Calculated properties

| Formula | Space group | Functional | Volume of the conventional unit cell [Å³] | Number of atoms in the cell |
|---|---|---|---|---|
| Cu2LaO7Sr2 | #139 | r2SCAN | 294.5 | 24 |